1. MgC2 (P42/mnm, #136), biaxially strained by -0.5% in the (001) plane: DFT-r2SCAN out-of-plane strain normal to (001) 0.333 %